Computed values

DFT-r2SCAN run on tetragonal VFe2Co [#123] finished: C11 = 272 GPa, C12 = 73.6 GPa, C13 = 125 GPa, C33 = 254 GPa, C44 = 117 GPa, C66 = 72.7 GPa
DFT-r2SCAN run on monoclinic Nb2RhTe4 [#12] finished: C44 = 44.8 GPa, C55 = 39.0 GPa, C66 = 40.8 GPa, C15 = -4.9 GPa, C25 = 15.9 GPa, C35 = 9.1 GPa
DFT-r2SCAN run on tetragonal SrMg2Cu4 [#140] finished: C11 = 85.2 GPa, C12 = 33.4 GPa, C13 = 38.5 GPa, C33 = 93.5 GPa, C44 = 14.2 GPa, C66 = 17.4 GPa
r2SCAN+U run on Mg3V4(PO4)6 [P-1] finished: C44 = 82.1 GPa, C55 = 59.9 GPa, C66 = 58.8 GPa, C14 = -4.3 GPa, C15 = -15.9 GPa, C16 = 0.3 GPa
r2SCAN+rVV10 run on trigonal BaCd2P2 [#164] finished: C11 = 112 GPa, C12 = 33.5 GPa, C13 = 33.7 GPa, C33 = 103 GPa, C44 = 32.7 GPa, C14 = 5.8 GPa
DFT-r2SCAN run on tetragonal La2ScRh4P3 [#115] finished: C11 = 205 GPa, C12 = 115 GPa, C13 = 118 GPa, C33 = 189 GPa, C44 = 47.4 GPa, C66 = 91.9 GPa
DFT-r2SCAN run on cubic Sr2CaMoO6 [#225] finished: C11 = 264 GPa, C12 = 58.3 GPa, C44 = 29.2 GPa
DFT-r2SCAN run on orthorhombic TaMnSi [#62] finished: C44 = 159 GPa, C55 = 128 GPa, C66 = 193 GPa
r2SCAN+rVV10 run on monoclinic Ta2NiSe4S2 [#12] finished: C44 = 17.7 GPa, C55 = 17.5 GPa, C66 = 8.9 GPa, C15 = 2.3 GPa, C25 = 3.7 GPa, C35 = 21.3 GPa
DFT-r2SCAN run on orthorhombic Sr(N3)2 [#70] finished: C44 = 18.2 GPa, C55 = 13.1 GPa, C66 = 30.9 GPa
r2SCAN+rVV10 run on monoclinic AgTeSe4 [#13] finished: C44 = 1.3 GPa, C55 = 8.4 GPa, C66 = 9.0 GPa, C15 = -0.6 GPa, C25 = 1.8 GPa, C35 = 5.0 GPa
DFT-r2SCAN run on triclinic Au8In2Bi [#2] finished: C45 = 0.8 GPa, C46 = -2.0 GPa, C56 = 0.1 GPa
DFT-r2SCAN run on Y6RuAg5 [Cmmm] finished: C11 = 119 GPa, C12 = 53.0 GPa, C13 = 58.9 GPa, C22 = 120 GPa, C23 = 61.3 GPa, C33 = 108 GPa
DFT-r2SCAN run on SrCd(SeO3)2 [P21/c] finished: C44 = 18.7 GPa, C55 = 12.3 GPa, C66 = 18.3 GPa, C15 = -2.5 GPa, C25 = 1.3 GPa, C35 = -9.7 GPa
DFT-r2SCAN run on tetragonal CaTiRh [#129] finished: C11 = 95.3 GPa, C12 = 74.1 GPa, C13 = 49.0 GPa, C33 = 53.7 GPa, C44 = 18.0 GPa, C66 = 33.4 GPa
r2SCAN+rVV10 run on monoclinic NH4Gd(C2O4)2·H2O [#13] finished: C46 = 3.9 GPa
DFT-r2SCAN run on benitoite-type KCaP3O9 finished: C11 = 77.2 GPa, C12 = 28.2 GPa, C13 = 36.2 GPa, C33 = 76.8 GPa, C44 = 22.2 GPa
DFT-r2SCAN run on monoclinic LiAsSe2 [#9] finished: C46 = 0.1 GPa
DFT-r2SCAN run on perovskite CaIrO3 finished: C44 = 48.7 GPa, C55 = 104 GPa, C66 = 80.4 GPa
DFT-r2SCAN run on Mg3ZnO4 [P-43m] finished: C11 = 161 GPa, C12 = 117 GPa, C44 = 81.5 GPa
DFT-r2SCAN run on monoclinic BaMg3Zn2 [#12] finished: C44 = 21.8 GPa, C55 = 21.4 GPa, C66 = 23.0 GPa, C15 = -6.0 GPa, C25 = 1.4 GPa, C35 = 6.8 GPa
DFT-r2SCAN run on orthorhombic CrFeB3 [#63] finished: C11 = 400 GPa, C12 = 85.9 GPa, C13 = 136 GPa, C22 = 578 GPa, C23 = 127 GPa, C33 = 560 GPa
DFT-r2SCAN run on tetragonal Y5IrZn4 [#123] finished: C11 = 112 GPa, C12 = 63.8 GPa, C13 = 55.6 GPa, C33 = 102 GPa, C44 = 49.6 GPa, C66 = 49.1 GPa
DFT-r2SCAN run on tetragonal Mg3NiAg2 [#123] finished: C11 = 102 GPa, C12 = 64.4 GPa, C13 = 66.6 GPa, C33 = 91.4 GPa, C44 = 61.1 GPa, C66 = 51.7 GPa
r2SCAN+rVV10 run on CaLa4Se5 [I4/m] finished: C16 = 27.1 GPa
DFT-r2SCAN run on tetragonal Ni2Pt3Zn [#123] finished: C11 = 352 GPa, C12 = 112 GPa, C13 = 179 GPa, C33 = 270 GPa, C44 = 106 GPa, C66 = 71.8 GPa
DFT-r2SCAN run on orthorhombic Ba3Ga2Al2 [#71] finished: C44 = 18.9 GPa, C55 = 5.4 GPa, C66 = 19.2 GPa
r2SCAN+rVV10 run on C9H14N4O [P-1] finished: C45 = -1.6 GPa, C46 = 0.8 GPa, C56 = -2.6 GPa
DFT-r2SCAN run on orthorhombic TlPO4 [#63] finished: C11 = 183 GPa, C12 = 48.3 GPa, C13 = 70.6 GPa, C22 = 88.2 GPa, C23 = 39.9 GPa, C33 = 129 GPa
DFT-r2SCAN run on tetragonal YBiCu2O2Se2 [#99] finished: C11 = 172 GPa, C12 = 58.9 GPa, C13 = 60.0 GPa, C33 = 110 GPa, C44 = 28.5 GPa, C66 = 44.2 GPa
DFT-r2SCAN run on monoclinic Ba3Ca2Si2N6 [#15] finished: C11 = 164 GPa, C12 = 70.6 GPa, C13 = 45.0 GPa, C22 = 108 GPa, C23 = 57.9 GPa, C33 = 138 GPa
DFT-r2SCAN run on tetragonal Nb8Ni [#139] finished: C11 = 242 GPa, C12 = 162 GPa, C13 = 140 GPa, C33 = 256 GPa, C44 = 40.1 GPa, C66 = 42.2 GPa